We ran GGA-PBEsol on AgCu3NiCo3 (space group No. 187) and found that its unit cell volume is 93.16 Å³ and its number of atoms in the cell is 8.
We ran HSE on ZrSrP2O8 (space group No. 164) and found that its unit cell volume (Z = 1) is 170.2 Å³ and its volume per atom is 14.18 Å³.
We ran PET-OMat-S (machine-learned potential) on Pb2FeTaO6 (space group P4/mmm) (remark: not the ground state) and found that its unit cell volume is 132.1 Å³ and its number of atoms in the cell is 10.
We ran GGA-PBEsol on YSc (space group P-6m2) and found that its unit cell volume is 54.70 Å³ and its number of formula units Z is 1.
We ran MACE-MPA-0 (machine-learned potential) on PbSi6C7 (space group No. 160) and found that its unit cell volume (hexagonal axes, 42 atoms) is 490.3 Å³.
We ran r²SCAN on ZrHfN2 (space group No. 123) and found that its unit cell volume is 47.08 Å³ and its number of formula units Z is 1.
We ran r²SCAN on Ru3Co5 (space group No. 65) and found that its unit cell volume (16 atoms) is 195.4 Å³ and its volume per atom is 12.21 Å³.
When Al4Ga2P3As3 (space group No. 156) is calculated with PBEsol+D3(BJ), the unit cell volume is 256.5 Å³ and the number of atoms in the cell is 12.
We ran r²SCAN on TaPtAl2 (space group I4/mmm) and found that its unit cell volume (8 atoms) is 124.9 Å³.
When AuCu2AsTe4 (space group No. 121) is calculated with r2SCAN+rVV10, the unit cell volume is 436.2 Å³, the number of formula units Z is 2 and the volume per atom is 27.26 Å³.
When CrNbO4 (space group Pnc2) is calculated with r2SCAN+rVV10, the unit cell volume (12 atoms) is 127.4 Å³.
We ran GGA-PBEsol on IrPd (space group P4/mmm) and found that its unit cell volume is 28.46 Å³ and its number of formula units Z is 1.